According to B3LYP, K$_{23}$In(CN$_2$)$_{12}$ (#1) has a conventional cell volume (Z = 1) of 1135 Å³. According to PET-OMat-S (machine-learned potential), the cobalt palladium nitride CoPd$_3$N (#123) has a conventional cell volume (5 atoms) of 65.37 Å³.